First-principles data

Compound; Symmetry; Case; Method; Result; experiment
Ba₂YBiO₆; R3̄, rhombohedral; -; HSE06; calculated band gap E_g 3.80 eV; -
rock salt LiCl; -; 5 GPa; PET-OMAD-S (machine-learned potential); bulk modulus B_0 57 GPa; LiCl (Fm-3m) at ambient pressure: bulk modulus = 31.5 GPa (single crystal, 298 K, single-crystal elastic constants)
RbCrF₄; P4/mbm, tetragonal; -; r2SCAN+U+rVV10; magnetic moment 0.00 Bohr magnetons per atom; -
MnVO₃F; Cc, monoclinic; -; r2SCAN+U; "current spin polarization P (maximized over direction) 0.0 %; largest altermagnetic band splitting 0.00 eV; average AM spin splitting 0.000 eV; energy of the lowest non-altermagnetic order relative to the lowest altermagnetic order -23.3 meV per magnetic atom"; -